Calculated properties

Q: What does r2SCAN give for TaNCl (P21/m) (wavelength: 633, thickness: 10)?
A: The reflectance R at λ = 633 nm is 29 %, the plasmonic figure of merit −ε′/ε″ at 633 nm is 0.00, the lightness L* is 62, the a* (CIE 1976 L*a*b*) is -1, the b* (yellowness/blueness) is -1 and the metric chroma (C*) is 1.